First-principles data

| Formula | Space group | System | Theory | Result |
|---|---|---|---|---|
| W2C | Pbcn | (001) surface, ending in half a plane of W over W and, on the other side, ending in half a plane of W over C | DFT (r2SCAN) | γ_avg 3.38 J/m²; mean tensile surface stress τ (in-plane average) 2.1 N/m |
| TiAu2Zn | Fm-3m | (111) surface, ending in Zn over Au and, on the other side, ending in Au over Ti | DFT (r2SCAN) | γ_avg 1.39 J/m²; mean tensile surface stress τ (in-plane average) 1.0 N/m |
| Cu2ZnGeTe2S2 | Fmm2, orthorhombic | (001) surface plane, terminated by a half layer of Te, with 2 Cu beneath and, on the other side, terminated by a half layer of Te, with Ge beneath | DFT (r2SCAN) | γ_avg 0.48 J/m²; mean tensile surface stress τ (in-plane average) 0.8 N/m |
| Sr2Rh4Sn3Sb | P-4m2 | (001) surface, ending in half a plane of Sr over Sn and, on the other side, ending in half a plane of Sr over Rh | DFT (r2SCAN) | γ_avg 1.06 J/m²; mean tensile surface stress τ (in-plane average) 1.0 N/m |
| La9Al3O2 | P-3m1, trigonal | (10-10) surface plane, LaAl-terminated, with 2 La beneath and, on the other side, terminated by 2 La, with LaAlO, 2 La and LaAlO beneath | DFT (r2SCAN) | γ_avg 0.96 J/m²; mean tensile surface stress τ (in-plane average) 0.9 N/m |
| Ag2F5 | P-1 | (001) surface, ending in F over F and F and, on the other side, ending in F over F and 2 Ag | DFT (r2SCAN) | γ_avg 0.52 J/m²; mean tensile surface stress τ (in-plane average) 0.6 N/m |
| hexagonal HfRuP | - | (10-10) surface plane, Ru-terminated, with P beneath and, on the other side, HfRuP-terminated, with Ru beneath | DFT (r2SCAN) | γ_avg 2.18 J/m²; mean tensile surface stress τ (in-plane average) 3.1 N/m |
| Y2Ir3Si5 | Ibam | (110) surface, ending in half a plane of Y over Si and, on the other side, ending in half a plane of Y over 2 Si | DFT (r2SCAN) | γ_avg 1.89 J/m²; mean tensile surface stress τ (in-plane average) 0.8 N/m |
| Sr3CoRuO6 | C2/c, monoclinic | (001) surface plane, Sr-terminated, with O beneath and, on the other side, O-terminated, with SrCo, pattern: 1 of 2 that end so beneath | r²SCAN+U | γ_avg 1.20 J/m²; position of filled surface states above the valence band edge 0.20 eV; mean tensile surface stress τ (in-plane average) -0.3 N/m |
| YCu4In | F-43m, cubic | (111) surface plane, terminated by 3 Cu, with In beneath and, on the other side, Y-terminated, with Cu beneath | DFT (r2SCAN) | γ_avg 1.60 J/m²; mean tensile surface stress τ (in-plane average) 1.2 N/m |
| Ho3FeB7 | Cmcm, orthorhombic | (010) surface plane, terminated by 2 B, with Ho beneath and, on the other side, terminated by 2 B, with 2 Ho beneath | DFT (r2SCAN) | γ_avg 1.97 J/m²; mean tensile surface stress τ (in-plane average) 3.4 N/m |
| HgBeTe2 | I-42d | (101) surface, ending in half a plane of Te over Hg | r²SCAN+rVV10 | γ_avg 0.55 J/m²; position of filled surface states above the valence band edge 0.39 eV; mean tensile surface stress τ (in-plane average) 0.0 N/m |
| V5Ge | Cmmm, orthorhombic | (001) surface plane, V2Ge-terminated, with 3 V beneath and, on the other side, terminated by 3 V, with V2Ge beneath | DFT (r2SCAN) | γ_avg 2.22 J/m²; mean tensile surface stress τ (in-plane average) 2.3 N/m |
| RbH2I3O9 | P1 | (001) surface, ending in IO (out of IO2) over H (out of HI) and O and, on the other side, ending in I (out of HI) over O (out of IO2) and O | DFT (r2SCAN) | γ_avg 0.33 J/m²; lowest empty surface level below the bottom of the conduction band 0.59 eV; mean tensile surface stress τ (in-plane average) -0.1 N/m |
| Cu3MnS4 | I-42m, tetragonal | (112) surface plane, terminated by 0.5 S (out of 4 S), with Cu3Mn beneath and, on the other side, terminated by 3.5 S (out of 4 S), with Cu3Mn beneath | DFT (r2SCAN) | γ_avg 0.57 J/m²; mean tensile surface stress τ (in-plane average) -0.4 N/m |
| C14 Laves phase SmRu2 | - | (10-11) surface plane, Ru-terminated, with SmRu beneath and, on the other side, SmRu-terminated, with Sm beneath | DFT (r2SCAN) | γ_avg 1.92 J/m²; mean tensile surface stress τ (in-plane average) 3.1 N/m |